Simulation summary

amorphous HfO2, interstitial H by HSE06 (remark: this method missed its lab check; a learned potential made the glass) => trap level σ over sites (vertical transition -1 → 0, energies from E_v) 0.19 eV
a-Si0.4N0.4O0.2, Zr incorporated on the Si site (Zr(Si)) by HSE06 (remark: this method missed its lab check in oxides; a learned potential made the glass) => trap level σ over sites (vertical transition -1 → 0, energies from E_v) 0.65 eV
a-O0.7143Ta0.2857, C incorporated on the Ta site (C(Ta)) by HSE06 (remark: this method missed its lab check; a learned potential made the glass; only 3 of 6 sites gave a value) => trap level σ over sites (vertical transition 0 → -1, energies from E_v) 0.82 eV, trap level σ over sites (vertical transition -3 → -2, energies from E_v) 0.57 eV
a-O0.625Al0.25Hf0.125, interstitial H (H(i)) by HSE06 (remark: this method missed its lab check; a learned potential made the glass; only 2 of 12 sites gave a value) => trap level σ over sites (vertical transition 0 → -1, energies from E_v) 0.88 eV
a-O0.6667Sn0.3333, Mo incorporated on the Sn site (Mo(Sn)) by HSE06 (remark: this method missed its lab check; a learned potential made the glass) => trap level σ over sites (vertical transition +1 → +2, energies from E_v) 0.31 eV, trap level σ over sites (vertical transition 0 → +1, energies from E_v) 0.19 eV
amorphous Hf2Si2O5N2, Pb on Hf's site by HSE06 (remark: this method missed its lab check in oxides; a learned potential made the glass) => trap level σ over sites (vertical transition 0 → -1, energies from E_v) 0.29 eV, trap level σ over sites (vertical transition -1 → 0, energies from E_v) 0.37 eV, trap level σ over sites (vertical transition -1 → -2, energies from E_v) 0.24 eV
a-O0.6364La0.1818Si0.1818, Al incorporated on the Si site (Al(Si)) by HSE06 (remark: this method missed its lab check; a learned potential made the glass; only 2 of 6 sites gave a value) => trap level σ over sites (vertical transition 0 → -1, energies from E_v) 0.06 eV
a-Al0.4286O0.4286N0.1429, Ga incorporated on the Al site (Ga(Al)) by HSE06 (remark: this method missed its lab check in oxides; a learned potential made the glass; only 3 of 6 sites gave a value; often inside a band) => trap level σ over sites (vertical transition -1 → -2, energies from E_v) 0.41 eV
amorphous ZrO2, Yb on Zr's site by HSE06 (remark: this method missed its lab check; a learned potential made the glass) => trap level σ over sites (vertical transition 0 → -1, energies from E_v) 0.37 eV, trap level σ over sites (vertical transition -2 → -1, energies from E_v) 0.22 eV
a-O0.6364Zr0.1818Al0.1818, interstitial Br (Br(i)) by HSE06 (remark: this method missed its lab check; a learned potential made the glass; only 3 of 6 sites gave a value) => trap level σ over sites (vertical transition -1 → 0, energies from E_v) 0.36 eV
a-O0.6667Si0.3333, Mo incorporated on the Si site (Mo(Si)) by HSE06 (remark: this method missed its lab check; a learned potential made the glass; HSE06 spreads holes too much in silica) => trap level σ over sites (vertical transition +2 → +1, energies from E_v) 0.63 eV, trap level σ over sites (vertical transition +1 → +2, energies from E_v) 0.28 eV, trap level σ over sites (vertical transition +1 → 0, energies from E_v) 0.15 eV, trap level σ over sites (vertical transition 0 → +1, energies from E_v) 0.10 eV, trap level σ over sites (vertical transition -1 → 0, energies from E_v) 0.44 eV
a-O0.6667Ti0.3333, interstitial Ag (Ag(i)) by HSE06 (remark: this method missed its lab check; a learned potential made the glass; only 2 of 6 sites gave a value) => trap level σ over sites (vertical transition 0 → +1, energies from E_v) 0.12 eV
a-O0.4545Si0.3636N0.1818, Ni incorporated on the Si site (Ni(Si)) by HSE06 (remark: this method missed its lab check in oxides; a learned potential made the glass; HSE06 spreads holes too much in silica) => trap level σ over sites (vertical transition 0 → -1, energies from E_v) 0.71 eV, trap level σ over sites (vertical transition -1 → -2, energies from E_v) 0.55 eV, trap level σ over sites (vertical transition -2 → -1, energies from E_v) 0.48 eV
a-O0.6364La0.1818Hf0.1818, interstitial N (N(i)) by HSE06 (remark: this method missed its lab check; a learned potential made the glass) => trap level σ over sites (vertical transition -3 → -2, energies from E_v) 0.15 eV
a-O0.6Y0.4, W incorporated on the Y site (W(Y)) by HSE06 (remark: this method missed its lab check; a learned potential made the glass; only 2 of 5 sites gave a value) => trap level σ over sites (vertical transition +1 → 0, energies from E_v) 0.40 eV
a-O0.6667Ge0.3333, interstitial Ag (Ag(i)) by HSE06 (remark: this method missed its lab check; a learned potential made the glass) => trap level σ over sites (vertical transition +2 → +1, energies from E_v) 0.45 eV, trap level σ over sites (vertical transition 0 → +1, energies from E_v) 1.03 eV, trap level σ over sites (vertical transition -1 → 0, energies from E_v) 0.58 eV